DFT results

Calculations on Li4CuAs2 (R3m) with anisotropic Eliashberg theory in PBEsol yield a Tc (aniso. Eliashberg) of 0.0 K.
Calculations on Ra2Pd2Ag (No. 71) with anisotropic Eliashberg theory in PBEsol yield a Tc (aniso. Eliashberg) of 0.0 K.
With anisotropic Eliashberg theory in PBEsol, we obtain for SrAg2In (No. 51) a Tc (aniso. Eliashberg) of 0.1 K.
With anisotropic Eliashberg theory in PBEsol, we obtain for Hf6CoBi2 (No. 189) a Tc (aniso. Eliashberg) of 0.5 K.
With anisotropic Eliashberg theory in PBEsol, we obtain for C15 ThMg2 a Tc (aniso. Eliashberg) of 1.4 K.
With anisotropic Eliashberg theory in PBEsol, we obtain for Ti2CN (No. 141) a Tc (aniso. Eliashberg) of 0.9 K.
Calculations on CaLa3P2Se2 (No. 166) with anisotropic Eliashberg theory in PBEsol yield a Tc (aniso. Eliashberg) of 0.0 K.
Calculations on Sc3BeAl3Ge2 (No. 189) with anisotropic Eliashberg theory in PBEsol yield a Tc (aniso. Eliashberg) of 0.0 K.